| formula | space group | case | method | remark | result |
|---|---|---|---|---|---|
| LaMoN3 | R3c | - | r²SCAN | - | E above hull 0.0 meV atom⁻¹; atomization energy per atom 5.88 eV per atom; D_calc 7.00 g/cm3 |
| Ba2HfMnSe5 | Cmc21 | at 600 K | r2SCAN+rVV10 | - | κ_L 0.68 W/mK; phonon thermal conductivity of the isotopically pure crystal 0.68 W/mK; phonon thermal conductivity κ_ph in grains of size 100 nm 0.60 W/mK; lattice thermal diffusivity 0.46 mm²/s; constant-volume heat capacity 1.47 MJ/(m³ K); heat-capacity-weighted mean anharmonic linewidth relative to frequency (%) 5.9 |
| Mg2Rh | P-3m1 | - | MS1 | - | E_f -0.35 eV per atom |
| MgAlCH | R-3m | - | HSE06 | - | calculated VBM–CBM gap 1.77 eV |
| O2SbSrTe | Cmcm | - | r²SCAN | - | distance between the nearest antimony and oxygen atoms 2.09 Å; distance between the nearest strontium and oxygen atoms 2.50 Å; distance between the nearest strontium and tellurium atoms 3.56 Å |
| AgCu2Pd3 | P-3m1 | +1.2% shear strain between [11-20] and [0001] | r²SCAN | - | mean nearest-neighbour distance 2.624 Å; min. Cu–1NN distance 2.596 Å; maximum first-shell bond length around copper 2.754 Å |
| Bi2OSr4 | I4mm | - | PBEsol | - | lowest Γ-point phonon frequency excluding acoustic modes (imaginary reported as negative) 52.27 cm^-1 |
| AmCsI3 | Cmcm | - | r2SCAN+rVV10 | - | E above hull 6 meV atom⁻¹; atomization energy per atom 3.26 eV per atom; D_calc 5.57 g/cm3; SOC-corrected formation energy -1.651 eV per atom |
| Au2CaGa4Y | Amm2 | - | PET-OMat-S (machine-learned potential) | - | lowest Γ-point phonon frequency excluding acoustic modes (imaginary reported as negative) 62.57 cm^-1 |
| C10H8F2O2 | P-1 | - | r2SCAN+rVV10 | - | C 2p PDOS per atom integrated over occupied states 2.5; DOS-weighted average of E − E_VBM over occupied C 2p states -3.95 eV; H 1s PDOS per atom integrated over occupied states 0.7; DOS-weighted average of E − E_VBM over occupied H 1s states -5.38 eV; O 2p PDOS per atom integrated over occupied states 4.4; DOS-weighted average of E − E_VBM over occupied O 2p states -3.37 eV |
| wurtzite GaN | - | B_Ga–Mn_Ga complex | HSE06 | - | defect magnetic moment μ in the q = +2 state 2 μB; defect magnetic moment μ in the q = +1 state 3 μB; defect magnetic moment μ in the q = 0 state 4 μB; defect magnetic moment μ in the q = -1 state 5 μB |
| BaMg2Zn | R3m | - | r²SCAN | - | mean Bader effective charge Q_B of Ba 1.11 e; mean Bader effective charge Q_B of Mg 0.84 e; mean Bader effective charge Q_B of Zn -2.80 e |
| Br4MnSn | C2/m | - | HSE06 | - | calculated VBM–CBM gap 3.04 eV |
| Bi4Na2O7 | C2/c | - | r²SCAN | - | average Bader volume of Na 8.9 Å3; average Bader volume of Bi 27.4 Å3; average Bader volume of O 16.8 Å3 |
| Ag2AuCa8 | C2/m | - | r²SCAN | - | bulk modulus 24 GPa |
| BiO8Si2Zr | I-4m2 | - | r²SCAN | - | modulus of elasticity in shear 81.9 GPa; Young's modulus E 214 GPa; Poisson ratio (ν) 0.31; D_calc 5.76 g/cm3; bulk modulus B 183 GPa; universal anisotropy index A^U 1.5 |
| YIn3/AlN(0001) metal-semiconductor junction | - | - | r2SCAN with HSE06 band edges | this method failed its lab check | electron barrier height 2.36 eV; hole barrier height 3.25 eV |
| Ag2Cs2Te4Ti | C222 | - | r2SCAN+rVV10 | - | mean Bader effective charge Q_B of Cs 0.78 e; mean Bader effective charge Q_B of Ag 0.06 e; mean Bader effective charge Q_B of Ti 1.48 e; mean Bader effective charge Q_B of Te -0.79 e |
| CeCs2LaS4 | P-3m1 | - | r2SCAN+rVV10 | - | distance between the nearest cerium and sulfur atoms 2.89 Å; distance between the nearest lanthanum and sulfur atoms 2.91 Å; distance between the nearest cesium and sulfur atoms 3.51 Å |
| Mg8Sn2Bi | C2/m | - | r²SCAN | - | resistivity–mean free path product along the worst axis 25.1 ×10⁻¹⁶ Ω m² |
| tetragonal BiIO | P4/nmm | holes | HSE06+SOC | - | absolute Seebeck coefficient S(T = 600 K) at doping level N = 1e+18 cm⁻³ 767 uV/K; absolute Seebeck coefficient S(T = 600 K) at doping level N = 1e+19 cm⁻³ 569 uV/K; absolute Seebeck coefficient S(T = 600 K) at doping level N = 1e+20 cm⁻³ 372 uV/K; absolute Seebeck coefficient S(T = 600 K) at doping level N = 1e+21 cm⁻³ 182 uV/K |
| SnTa3 | Pm-3n | - | r²SCAN | - | EFG V_zz (Ta) -3.37 ×10²¹ V/m²; asymmetry parameter of the electric field gradient at Ta 0.00; absolute value of eQV_zz/h at the tantalum nucleus 259 MHz; max. NQR freq. (Ta) 55.4 MHz; EFG V_zz (Sn) 0.00 ×10²¹ V/m² |
| La5Se4Sn | I4/m | - | r2SCAN+rVV10 | - | elastic stiffness C11 150 GPa; elastic stiffness C12 37.3 GPa; elastic stiffness C13 17.7 GPa; elastic stiffness C33 167 GPa; elastic stiffness C44 21.0 GPa; elastic stiffness C66 40.3 GPa |
| Hf2GeAs3 | P-4m2 | - | LDA | - | E_f -0.80 eV per atom |